CaAgHgBr5 (C2/c) | r²SCAN+rVV10 | cell volume per atom 34.0 Å^3/atom
CaSn2 (P-3m1), +1.5% uniaxial deformation along [11-20] | DFT-LDA | lowest optical-branch frequency at the BZ center (negative for an imaginary mode) 137.2 1/cm
Sr2TiPd4Sb3 (P-4m2) | r²SCAN+SOC | m_orb(Ti) for M ∥ c -0.015 Bohr magnetons | orbital magnetic moment of titanium with spins along the a axis -0.018 Bohr magnetons
MnCr2SbO8 (Cmmm) | r²SCAN+U | electronic density of states N(EF) with SO coupling 0.17 per eV per atom
SrHgI2 (R-3m) | r²SCAN+rVV10 | unsigned quadrupole coupling constant (QCC) of I 10.7 MHz | highest nuclear quadrupole resonance frequency of iodine 3.22 MHz
K3HoAc2Se6 (C2/m) | r²SCAN+rVV10 (remark: 4f levels left out) | distance to the convex hull 17 meV per atom | mass per unit volume 5.23 g/cm3 | ΔEf with SOC -2.053 eV per atom
SiS (Cmc21) | r²SCAN+SOC (remark: The undoped crystal's own electrons and holes change the coefficient by 10 μV/K or more up to 10¹⁹ per cm³ at 600 K and up to 10¹⁹ at 900 K, and the second set's often at heavier doping and lower temperature too. Those values, of which some even have their sign reversed, hang on the gap, and on giving electrons and holes the same relaxation time. r2SCAN usually makes a gap too narrow. HSE06 gives these bands a gap of 0.83 eV) | Seebeck coefficient at zero doping and 300 K with 1/τ(E) ∝ DOS(E) -297 uV/K | Seebeck coefficient at zero doping and 600 K with 1/τ(E) ∝ DOS(E) -157 uV/K | Seebeck coefficient at zero doping and 900 K with 1/τ(E) ∝ DOS(E) -125 uV/K
Cr2Mn3Ga (P4/mmm) | OFR2 | magnetic moment per atom 0.00 Bohr magnetons per atom